DFT results

Compound; Space group; Method; Remark; Result
VCaF6; #2; r2SCAN+U; -; "energy above hull (E_hull) 0.0 meV/atom; density 2.83 g/cm^3"
Lu2Te5O13; P-1; r2SCAN+rVV10; -; "energy above hull (E_hull) 1 meV/atom; energy of cohesion 4.83 eV per atom; density 6.78 g/cm^3; formation enthalpy with spin-orbit coupling -1.880 eV per atom"
GaMnBrCl4; #12; r2SCAN+U+rVV10; -; "energy above hull (E_hull) 54 meV/atom; density 2.90 g/cm^3"
Nd2LaK3O6; #12; DFT (r2SCAN); 4f levels left out; "energy above hull (E_hull) 1 meV/atom; density 4.92 g/cm^3"